tetragonal Ga₃CoCa (space group I4mm, No. 107) was studied in r²SCAN, where its heat of formation equals -0.30 eV/atom.

TaMn (space group Pm-3m) was studied in PET-OMat-S (machine-learned potential), where its heat of formation equals -0.29 eV/atom.

Within HSE, rhombohedral LuLaI₆ (space group R3, No. 146) is found to have a heat of formation of -1.65 eV/atom.

Within r²SCAN, a random alloy of Fe₀.₅Al₃.₅C₃ (space group R3̄m, No. 166) is found to have a heat of formation of -0.07 eV/atom.

Within r²SCAN, Mg4CdHgCu2Se8 (space group Pm) is found to have a heat of formation of -0.84 eV/atom.

Measurements on PbF2 (Fm-3m) find a formation enthalpy of -161.6 kcal/mol, or -2.336 eV/atom (β, 298 K). fluorite-type lead fluoride was studied in MS2, where its heat of formation equals -2.24 eV/atom.

NbFeRuGa (space group F-43m) was studied in r²SCAN, where its heat of formation equals -0.31 eV/atom.

orthorhombic Al₃Mn₃V₂ (space group Immm, No. 71) was studied in r²SCAN, where its heat of formation equals -0.32 eV/atom.

trigonal GaSb₅Te₉ (space group P3m1, No. 156) was studied in LDA (remark: doubtful: it includes the strain energy of another functional's geometry), where its heat of formation equals -0.11 eV/atom.

tetragonal Pt₅LaCaGe₂ (space group P4/mmm, No. 123) was studied in r²SCAN, where its heat of formation equals -0.89 eV/atom.

Within AM05, TaW2Pb (space group Ama2) (remark: doubtful: it includes the strain energy of another functional's geometry) is found to have a heat of formation of 0.53 eV/atom.

Within GGA-PBEsol, tetragonal Ga₃ZnBa (space group I4mm, No. 107) is found to have a heat of formation of -0.43 eV/atom.